Formula & Space group & Functional & Result \\
\hline
ordered TlSe0.5S0.5 & Ima2 & rev-vdW-DF2 & cell volume 449.2 Å³; number of atoms in the cell 16 \\
Zr9C4O2 & C2/m & r2SCAN & cell volume (Z = 2) 457.5 Å³ \\
Be6 Ge5 P12 Pb1 & P1 & r2SCAN & cell volume (Z = 2) 864.0 Å³ \\
yttrium orthoaluminate & Pmc21 & r2SCAN & cell volume (Z = 2) 109.4 Å³ \\
SnSe3 & P21/m & rev-vdW-DF2 & cell volume 221.3 Å³; number of formula units Z 2 \\
Ag1 K2 Li3 O8 V2 & P-4 & HSE06 & cell volume (16 atoms) 213.9 Å³; volume per atom 13.37 Å³ \\
Cd3 Te4 Zn1 & P-43m & PET-MAD-S 1.6 (machine-learned potential) & cell volume 267.2 Å³; number of formula units Z 1 \\
SnF3 & C2/c & r2SCAN & cell volume 503.0 Å³; number of formula units Z 8 \\
AgAuCuSbSe4 & I-4 & PBEsol & cell volume (Z = 2) 399.5 Å³ \\
CsHgAs3O6 & R3 & r2SCAN & cell volume (hexagonal axes) 662.5 Å³; number of atoms in the cell 33; volume per atom 20.08 Å³ \\
Pt1 Te6 V2 & C2/m & r2SCAN+rVV10 & cell volume 459.9 Å³; number of formula units Z 2 \\
Ga3 In1 P4 & Pm & r2SCAN+D3(BJ)-ATM & cell volume 170.6 Å³; number of formula units Z 1 \\
tetragonal SBT & - & PET-OMat-S (machine-learned potential) & cell volume (28 atoms) 388.9 Å³; volume per atom 13.89 Å³ \\
Pt3 Sc2 Sr1 & P6/mmm & r2SCAN & cell volume (6 atoms) 125.8 Å³ \\
Cu1 La1 Sb2 & P4/nmm & r2SCAN+rVV10 & cell volume (Z = 2) 197.8 Å³; volume per atom 24.73 Å³ \\
lakargiite (calcium zirconium oxide) & - & PBEsol & cell volume (Z = 4) 254.3 Å³ \\
Bi2 Hf3 Mn1 Zr3 & P-62m & r2SCAN & cell volume 199.8 Å³; number of atoms in the cell 9 \\
Sr3Tb2Si3O12 & Pnma & r2SCAN & cell volume (80 atoms) 1094 Å³ \\
ordered Cd0.2Zn0.8Se & R3m & PET-OMAD-S (machine-learned potential) & cell volume (hexagonal axes) 704.0 Å³; number of atoms in the cell 30 \\
Hf2 O1 Zr1 & Cc & r2SCAN & cell volume 278.9 Å³; number of formula units Z 4; volume per atom 17.43 Å³ \\
Ba1 In8 Ir2 Rh4 Sr1 & P2/m & PBEsol & cell volume 344.5 Å³; number of formula units Z 1; volume per atom 21.53 Å³ \\
Cu2 Pd1 Pt8 & C2/m & PBEsol & cell volume 316.1 Å³; number of formula units Z 2 \\
Ca2 P3 Pt7 Ti1 & I-4m2 & r2SCAN & cell volume 437.6 Å³; number of atoms in the cell 26 \\
ordered GeTe0.5S0.5 & Pc & PBE & cell volume 202.0 Å³; number of atoms in the cell 8 \\